Computed values

| compound | symmetry | theory | remark | total spin moment [μB/formula unit] |
|---|---|---|---|---|
| Mg$_{2}$CaCs$_{4}$Br$_{4}$Cl$_{6}$ | #64 | DFT-r2SCAN | - | 0.00 |
| brownmillerite Fe$_{2}$Ca$_{2}$O$_{5}$ | - | DFT (LDA) | in its own antiferromagnetic order | 0.00 |
| Al$_{3}$Ga$_{2}$Ca$_{2}$Ba | #194 | r2SCAN+rVV10 | - | 0.00 |
| OsSi | Pm-3m | r2SCAN+rVV10 | - | 0.00 |
| Sn$_{2}$Te$_{3}$ | #62 | HSEsol | - | 0.00 |
| RuPdSi | #189 | r2SCAN+rVV10 | another spin order may be lower | 0.61 |
| CsRb2Ag3Bi2 | R-3m | DFT-PBE | - | 0.00 |
| TiMnGd$_{2}$O$_{6}$ | #14 | DFT-PBE | - | 9.0 |
| AlTiSc$_{2}$ | #193 | DFT-r2SCAN | the magnetic order is undecided | 2.02 |
| Co$_{5}$MnP | #123 | AM05 | another spin order may be lower | 1.94 |
| Bi$_{2}$DyO$_{4}$Cl | #123 | DFT-PBE | other calculations of this phase find no net moment | 5.00 |
| Al$_{3}$Co$_{4}$W | #139 | DFT-HSE06 | another spin order may be lower | 3.12 |
| Ni$_{2}$LiH$_{3}$ | #15 | DFT-r2SCAN | - | 0.00 |
| Ta$_{2}$O$_{2}$N | #164 | r2SCAN+rVV10 | - | 0.00 |
| TiZr$_{3}$Ca$_{4}$O$_{12}$ | #107 | r2SCAN+rVV10 | - | 0.00 |
| AuCrS2 | R-3m | DFT (LDA) | - | 0.00 |